First-principles data

monoclinic SbPO4(010) (P2_1/m), top layer O, then SbPO2, from the bulk band edges
functional: HSE06
surface EA: 3.36 eV

monoclinic Cs6TlSb3 (P2_1/m)
functional: r2SCAN+rVV10
mean energy of the filled antimony 5s states measured from the valence band edge: -7.70 eV
electron occupation of the 5p subshell per antimony atom: 4.4
mean energy of the filled antimony 5p states measured from the valence band edge: -0.71 eV

NbSe2Cl2, sheet
functional: LDA
average electron effective mass: 1.31 m_0

tetragonal Ti5Si4(101) (P4_12_12)
functional: r2SCAN
surface energy per unit area: 2.09 J/m^2

YTaCo2 (P4/mmm)
functional: r2SCAN
density of states at the Fermi level: 0.47 per eV per atom

monoclinic CsAgCoCl4 (P2_1/m)
functional: r2SCAN+U+rVV10
mean Cs Bader volume: 37.2 Å³
mean Ag Bader volume: 20.2 Å³
mean Co Bader volume: 12.1 Å³
mean Cl Bader volume: 29.9 Å³

tetragonal ScIr2Ga7 (I4/mmm)
functional: r2SCAN
mean Bader effective charge QB of Sc: 1.45 e
mean Bader effective charge QB of Ir: -1.43 e
mean Bader effective charge QB of Ga: 0.20 e

hexagonal Ba3NdRu2O9 (P6_3/m)
functional: r2SCAN
root-mean-square displacement of Ba along one axis at 298 K: 0.101 angstrom
root-mean-square displacement of Nd along one axis at 298 K: 0.066 angstrom
root-mean-square displacement of Ru along one axis at 298 K: 0.063 angstrom
root-mean-square displacement of O along one axis at 298 K: 0.107 angstrom

monoclinic Sn3HfSSe7 (Cm)
functional: r2SCAN+rVV10
mean bond length between the Hf site and its 6 nearest neighbours: 2.653 angstrom

rhombohedral FeIn(BO3)2 (R-3), at 600 K
functional: r2SCAN+U
κL along a in a single 100 nm grain: 5.3 W m-1 K-1
grain-interior phonon thermal conductivity parallel to b at 100 nm grain size: 5.3 W m-1 K-1
lattice contribution to the thermal conductivity along c within one grain of size 100 nm: 3.8 W m-1 K-1

Ca3Al11 (Immm)
functional: r2SCAN
product of resistivity and electron mean free path along the least favourable axis: 22.4 ×10⁻¹⁶ Ω m²

tetragonal CaMg3SiN4 (I4_1/a), vacant nitrogen site, site 16f at 0.1 0.42 0.45
functional: HSE06
remark: further charges may be stable
(3+/2+) level relative to the valence band maximum: 0.55 eV
(3+/2+) level's depth below the conduction band minimum: 3.16 eV
(2+/+) level relative to the valence band maximum: 0.93 eV
(2+/+) level's depth below the conduction band minimum: 2.77 eV
(+/0) level relative to the valence band maximum: 3.45 eV
(+/0) level's depth below the conduction band minimum: 0.25 eV

cubic PtZnSb (F-43m)
functional: r2SCAN
calculated VBM–CBM gap: 0.00 eV

CoTiO3 (R-3), at 600 K
functional: r2SCAN+U
a-axis phonon thermal conductivity κph: 5.0 W m-1 K-1
κL,b: 5.0 W m-1 K-1
lattice thermal conductivity along [001]: 4.7 W m-1 K-1

orthorhombic CaSc2Ga6 (Immm)
functional: r2SCAN
unscreened Drude plasma frequency ħω_p: 2.19 eV
lowest bare plasma energy over all polarisations: 1.71 eV
first (lowest) plasmon energy: 13.96 eV
solar absorptance of an opaque sample: 48 %
visible light transmittance of a 10 nm film: 15 %
bandwidth of hyperbolic dispersion: 0.14 eV

AgAu2Zn8 (Immm)
functional: r2SCAN
total DOS at the Fermi energy calculated with SOC: 0.22 per eV per atom

orthorhombic LiBi3O4I2 (Amm2)
functional: r2SCAN shifted to the HSE06 gap + spin-orbit coupling
calculated onset energy in excess of the band gap Eg: 0.34 eV
direct absorption onset at α = 10 μm⁻¹: 2.98 eV
direct optical absorption coefficient α at λ = 589 nm: 0.00 per μm
photovoltaic efficiency limit of a 0.5 μm film from direct optical transitions: 13.3 %

Sr3SbBO3 (P63/mmc)
functional: r2SCAN+rVV10
V/N: 20.9 Å3/atom

tetragonal Na2InGaSe4 (I-4), at 0.5 GPa
functional: PET-OMat-S (machine-learned potential)
lowest optical phonon frequency at Γ (imaginary shown as negative): 47.10 cm⁻¹

PbFCl-type BaClF
functional: r2SCAN
mean Bader effective charge QB of Ba: 1.67 e
mean Bader effective charge QB of Cl: -0.82 e
mean Bader effective charge QB of F: -0.85 e

tetragonal Sr2Rh5InB2 (P4/mbm)
functional: r2SCAN
mean Bader effective charge QB of Sr: 1.27 e
mean Bader effective charge QB of Rh: -0.54 e
mean Bader effective charge QB of In: 0.30 e
mean Bader effective charge QB of B: -0.08 e

BaNiIrGa (R3m)
functional: r2SCAN
abs. cross section per particle volume (small sphere in water, 400–700 nm): 20 μm²/μm³
abs. cross section per particle volume (small sphere in water, 700–1350 nm): 4.5 μm²/μm³

monoclinic BaCrF6 (C2/m)
functional: r2SCAN+U
mean Bader effective charge QB of Ba: 1.79 e
mean Bader effective charge QB of Cr: 2.33 e
mean Bader effective charge QB of F: -0.69 e

C4H7ONICl (P-1)
functional: r2SCAN+rVV10
calculated VBM–CBM gap: 2.96 eV